Compound, Space group, System, Functional, Result
Mn2N3, Cmc21, -, DFT (r2SCAN), volume per atom 14 Å3/atom
Li2MnGaN4, I-4, -, r²SCANh, calculated Eg^dir 1.37 eV; crystallographic density Dx 3.72 g/cm3; energy above the lowest-energy combination of other phases 387 meV per atom
wolframite-type InVO4, P2/c, "P substituting for O (2-fold site), 6.25% P", DFT (r2SCAN), lattice parameter a 4.841 Å; unit-cell parameter b 6.070 Å; unit-cell parameter c 5.005 Å; average distance from the dopant site to its nearest neighbor 1.654 Å; volume change per atom 10.12 %
YRuZn2, P21/m, -, DFT (r2SCAN), Y-site Vzz 2.37 ×10²¹ V/m²; asymmetry parameter η of the Y EFG tensor 0.35; Ru-site Vzz 11.3 ×10²¹ V/m²; asymmetry parameter η of the Ru EFG tensor 0.36; absolute value of the nuclear quadrupole coupling constant of ruthenium 126 MHz; highest-frequency Ru NQR line 36.9 MHz